First-principles data

Q: What does GGA-PBEsol give for rock-salt strontium telluride (space group Fm$\bar{3}$m, no. 225)?
A: The unit cell volume is 288.3 Å³, the number of atoms in the cell is 8 and the volume per atom is 36.04 Å³.